PdAuCu₄Al₆ [No. 139] by r2SCAN meta-GGA (remark: doubtful: the cell and its end members may not have kept one structure) => E_mix (ref. PdCu₂Al₃ and AuCu₂Al₃, both P4/mmm) -1.629 meV/atom